Computed values

According to r2SCAN, orthorhombic MgCa₄Te₅ (Immm) has a volume of 31.3 Å³ per atom.

At the HSE06 level, orthorhombic ZnHgMg₂SeTe₃ (Pmm2) shows a volume of 31.2 Å³ per atom.